DFT results

HSE06 with spin-orbit coupling where it matters, averaged at 300 K, over all directions run on BaCdO2 [Pnma] finished: average hole effective mass (HSE06) = 1.55 m_0
HSE06 with spin-orbit coupling where it matters, averaged at 300 K, over all directions run on Ga2GeTe [I-42d] finished: average hole effective mass (HSE06) = 0.31 m_0